Computed values

Calculations on the strontium calcium lead telluride Sr2CaPbTe4 in P2/m (+1% axial strain in the [001] direction) with HSE06 yield a calculated VBM–CBM gap of 2.77 eV.

Calculations on the hafnium tin selenide HfSnSe4 in P-1 (P-1 site ordering, fraction of unlike pairs = 58%) with HSE06+D3(BJ) yield a calculated VBM–CBM gap of 0.92 eV.